DFT results

Al9HfSc2 (P4/mmm)
functional: r2SCAN
ħω_max: 44 meV

Hf3Te (Pm-3m)
functional: LDA
volume: 20.1 Å³ per atom

AlYLi2SeS3 (Pm)
functional: PBEsol
theoretical energy gap: 1.27 eV

MoTi2Si2N6 (P6_3/mmc), (0001) surface plane
functional: r2SCAN
vacuum work function: 4.86 eV

PdTiAs (Pnma)
functional: r2SCAN
Ti magnetic moment: 0.74 μB
Pd magnetic moment: 0.05 μB
As magnetic moment: -0.04 μB

C12H8Cl2O9Pb2S2 (P-1)
functional: r2SCAN+rVV10
mdh*: 4.4 m_e
valence-band effective DOS at 300 K: 2.3e+20 cm⁻³
energy spacing of the two uppermost valence bands: 0.07 eV

Ru1−xCox (x = 0.75) (P6_3/mmc), disordered solid solution
functional: r2SCAN
E_f: 0.15 eV per atom

LaHfO2N (I212121)
functional: r2SCAN
E_hull: 4 meV per atom
cohesive energy: 7.26 eV per atom
mass density: 8.68 g/cm3
ΔEf with SOC: -3.106 eV per atom

Al2CuNi9 (P4/mmm)
functional: r2SCAN
bandwidth of hyperbolic dispersion: 0.00 eV
average interband ε₂ between 800 and 2500 nm: 53

SnMnLa2Se5 (Cmc2_1)
functional: r2SCAN+rVV10
volume: 25.9 Å³ per atom

SnV3C2 (P6_3/mmc), in the V3AlC2 lattice
functional: HSE06
theoretical energy gap: 0.00 eV

ZnPt9Y2 (P4/mmm)
functional: r2SCAN
elastic modulus c11: 268 GPa
elastic modulus c12: 159 GPa
elastic modulus c13: 167 GPa
elastic modulus c33: 270 GPa
elastic modulus c44: 90.9 GPa
elastic modulus c66: 80.4 GPa

Er2BaSe4 (Pnma)
functional: HSE06
remark: 4f levels left out
theoretical direct band gap: 2.10 eV

Zn2Ag5Ca4 (P2/m)
functional: r2SCAN
mean Ca Bader volume: 15.1 Å3
mean Ag Bader volume: 29.9 Å3
mean Zn Bader volume: 24.4 Å3

Fm-3m NbN(100) on C2/m MgV2O6(201)
functional: r2SCAN+rVV10 with HSE06 band edges
remark: this method failed a lab check: a barrier's change between two metals on one substrate
n-type Schottky barrier height: 0.448 eV
p-type Schottky barrier height: 3.53 eV

Ga7IrSr2 (P-4m2)
functional: r2SCAN
average interband ε₂ between 800 and 2500 nm: 27

Zn5SSe2Te2 (I4mm)
functional: SCAN
remark: doubtful: it includes the strain energy of another functional's geometry
E_f: -0.38 eV per atom

Pd2CuIn4 (R-3m)
functional: PBEsol
minimum optical phonon frequency ω_min at the Γ point (imaginary modes negative): 64.93 cm⁻¹

Nb2Ba4TeO12 (R3m)
functional: r2SCAN shifted to the HSE06 gap
refractive index in the long-wavelength limit: 2.05
high-frequency dielectric constant: 4.21
refractive index at 589 nm: 2.10
long-wavelength Δn: 0.086
optical birefringence at 589 nm: 0.094
Abbe number Vd: 32

InSb3F18 (P-3c1)
functional: r2SCAN+rVV10
first moment of the normalized indium partial phonon density of states: 176 cm⁻¹
first moment of the normalized antimony partial phonon density of states: 237 cm⁻¹
first moment of the normalized fluorine partial phonon density of states: 327 cm⁻¹

TaZr2 (C2/m)
functional: r2SCAN
color coordinate L*: 79
CIELAB a*: 0.00
CIE b*: 3
chroma C*: 3

PuScHgO6 (P-31c)
functional: r2SCAN
number of electrons in occupied 5f states per Pu atom: 4.7
centre of gravity of the occupied Pu 5f states with respect to the top of the valence band: -1.85 eV
number of electrons in occupied 2p states per O atom: 4.6
centre of gravity of the occupied O 2p states with respect to the top of the valence band: -2.36 eV

orthorhombic tin tungstate
functional: r2SCAN+U
mass density: 7.37 g/cm3
E_hull (compound itself excluded from the hull): 8 meV per atom

Zr3MgN4 (I4/mmm)
functional: r2SCAN
theoretical energy gap: 0.00 eV